Simulation summary

- Ag1 Pd2 Sc3 in P4/mmm, #123: HSE unit cell volume 112.5 Å³, number of formula units Z 1, volume per atom 18.75 Å³
- Co4 Zn9 in I-43m, #217: r²SCAN unit cell volume 677.0 Å³, number of formula units Z 4, volume per atom 13.02 Å³
- Ca3 Ga2 Zn2 in Immm, #71: r²SCAN unit cell volume 334.2 Å³, number of atoms in the cell 14
- Ge5 Si3 Zr4 in Cm, #8: r2SCAN+SOC unit cell volume 424.5 Å³, number of formula units Z 2, volume per atom 17.69 Å³
- Mo1 Si4 V1 in C2/m, #12: r²SCAN unit cell volume (Z = 2) 155.6 Å³
- jamesonite (Pb4FeSb6S14): HSE06+D3 (remark: D3 may have made this false) unit cell volume (Z = 2) 1144 Å³
- Ca6Sn2O in Fm-3m: SevenNet-l3i5+D3(BJ) (machine-learned potential) unit cell volume (Z = 4) 920.6 Å³
- Ba1 Cd1 Ga2 Zn1 in Imm2, #44: HSE unit cell volume (Z = 2) 240.3 Å³
- Co3 Ir1 Si4 in Pm, #6: PET-OMat-S (machine-learned potential) unit cell volume 99.29 Å³, number of formula units Z 1, volume per atom 12.41 Å³
- anti-K2NiF4-type Sr4Sb2O: RPBE unit cell volume 447.0 Å³, number of formula units Z 2
- As2 Ga4 N1 P1 in Amm2, #38: GFN1-xTB (tight binding) unit cell volume (Z = 2) 331.5 Å³
- Ca2RhNbO6 in P21/m: r²SCAN unit cell volume (20 atoms) 234.8 Å³
- Cu1 In1 Se1 Sn1 Te3 in P1, #1: HSE unit cell volume (7 atoms) 222.3 Å³
- N3 Na1 Si2 in Cmc21, #36: optB88-vdW unit cell volume 260.9 Å³, number of formula units Z 4
- Ag1 Ni1 Te1 in F-43m, #216: r2SCAN+rVV10 unit cell volume 223.7 Å³, number of atoms in the cell 12
- Ba1 Nb2 O6 Pb1 in P4/mmm, #123: GGA-PBEsol unit cell volume (Z = 1) 133.4 Å³